Simulation summary

Cd4ZnSe5 (space group R3m), at 300 K | r²SCAN+rVV10 | phonon thermal conductivity (κph): 3.9 W/(m K) | phonon thermal conductivity of the isotopically pure crystal: 4.0 W/(m K) | lattice thermal conductivity at a crystallite size of 100 nm: 2.3 W/(m K) | lattice heat diffusivity: 2.7 mm²/s | ρc_v: 1.47 MJ/(m³ K) | heat-capacity-weighted anharmonic phonon linewidth as a percentage of frequency: 2.3
Ag3TeO3F3 (space group R3), same cell size and shape as Ag3SeO3F3 | r²SCAN+rVV10 | theoretical band gap: 0.20 eV